Computed values

With r²SCAN+U+rVV10, we obtain for K2MnCrCl6 (I4/m) a formation energy relative to the convex hull of 19 meV atom⁻¹ and a mass per unit volume of 2.72 g/cm3.

Calculations on GaZn2Ge (R3m) with r²SCAN yield a mass per unit volume of 6.328 g/cm3, an a of 4.023 Å, a unit-cell edge length c of 15.34 Å and an average distance from the Zn site to its 7 nearest neighbors of 2.645 Å.

With r²SCAN, we obtain for NbO(PO4) (P4/n) an EFG V_zz (Nb) of 0.87 ×10²¹ V/m², an asymmetry parameter of the electric field gradient at Nb of 0.00, a Nb NQCC (absolute value) of 6.75 MHz, a highest ν_NQR(Nb) of 1.12 MHz, an EFG V_zz (P) of 1.28 ×10²¹ V/m² and an asymmetry parameter of the electric field gradient at P of 0.00.

Calculations on Al_Si-Cu_i in alpha-quartz SiO2 (P3221) with HSE06 (remark: the host may rearrange around Al_Si–Cu_i(-2)) yield an E(-2/0) - E_VBM of 6.79 eV and an E_CBM - E(-2/0) of 0.99 eV.

With r²SCAN, we obtain for SrLa3Mn3AlSi4B12 (P1) a heat of formation of -0.6 eV per atom.

With HSE06, we obtain for LaRh2Si2N (I4/mmm) ((100) in-plane biaxial strain of +4.5%) a lowest ω_opt(Γ) (< 0 if imaginary) of 90.66 cm⁻¹.

Calculations on Y8MgAg2 (C2/m) with r²SCAN yield a distance between the nearest yttrium and silver atoms of 2.83 Å and a distance between the nearest yttrium and magnesium atoms of 3.17 Å.

Calculations on InGa2N3 (Cmc21) with HSE06 yield a calculated minimum vertical gap between the valence and conduction bands of 2.20 eV.

Calculations on the (101) surface of Ba2Cu3O4Cl2 (I4/mmm) (ending in half a plane of Cu over Ba) with r²SCAN yield an average surface stress (f_xx + f_yy)/2 (positive in tension) of -0.3 N/m.

With r²SCAN, we obtain for ordered Ta0.5Nb0.5Mo7 (Cmmm) an imaginary part of the dielectric constant due to interband transitions at 3 eV of 23 and an imaginary part of the dielectric constant due to interband transitions at 5 eV of 20.

Calculations on SrCuIn5 (P4/mmm) with r²SCAN yield a Cu NQCC (absolute value) of 1.44 MHz and a highest ν_NQR(Cu) of 0.718 MHz.

Calculations on Ni2CoSe4 (Cm) with r²SCAN yield a Curie temperature of 162 K and a mean-field ordering temperature of 235 K.